First-principles data

crystal  space group  system  functional  result
Hf2ZnSi2  C2/m  -  r²SCAN  convex hull distance ΔE_hull 70 meV/atom; cohesive energy 5.32 eV per atom; N(E_F) 0.24 per eV per atom; bare electronic specific heat coefficient γ 2.75 mJ/(mol K²); ρ_calc 9.75 g/cm3; formation energy E_f calculated with spin–orbit coupling (SOC) -0.618 eV per atom
Sc2Mg2Hf3  Cmmm  -  r²SCAN  convex hull distance ΔE_hull 84 meV/atom; cohesive energy 4.30 eV per atom; N(E_F) 1.13 per eV per atom; bare electronic specific heat coefficient γ 18.62 mJ/(mol K²); ρ_calc 6.79 g/cm3; formation energy E_f calculated with spin–orbit coupling (SOC) 0.059 eV per atom
HfCoNiGa  F-43m  -  r²SCAN  convex hull distance ΔE_hull 23 meV/atom; cohesive energy 5.16 eV per atom; N(E_F) 0.20 per eV per atom; bare electronic specific heat coefficient γ 1.88 mJ/(mol K²); ρ_calc 11.01 g/cm3; formation energy E_f calculated with spin–orbit coupling (SOC) -0.512 eV per atom
Au4Ga3Sn  Pmm2  -  r²SCAN  convex hull distance ΔE_hull 78 meV/atom; cohesive energy 3.30 eV per atom; N(E_F) 0.28 per eV per atom; bare electronic specific heat coefficient γ 5.28 mJ/(mol K²); ρ_calc 12.19 g/cm3; formation energy E_f calculated with spin–orbit coupling (SOC) -0.126 eV per atom
VPtGa  Cmcm  -3% uniaxial strain along [010]  PBEsol+DMFT  Sommerfeld coefficient γ 15.615 mJ/(mol K²)
La2Ir5B4  Fmmm  -  r²SCAN  convex hull distance ΔE_hull 0.0 meV/atom; cohesive energy 7.01 eV per atom; N(E_F) 0.26 per eV per atom; bare electronic specific heat coefficient γ 6.8 mJ/(mol K²); ρ_calc 13.36 g/cm3; formation energy E_f calculated with spin–orbit coupling (SOC) -0.789 eV per atom
hexagonal yttrium oxysulfide (Y2O2S)  -  -  r2SCAN, harmonic, at constant volume  r2SCAN harmonic phonon heat capacity at 298 K 104.5 J/(mol K)
LaBe3As3  Pnma  -  r²SCAN  convex hull distance ΔE_hull 0.0 meV/atom; cohesive energy 4.10 eV per atom; N(E_F) 0.017 per eV per atom; bare electronic specific heat coefficient γ 0.28 mJ/(mol K²); ρ_calc 5.15 g/cm3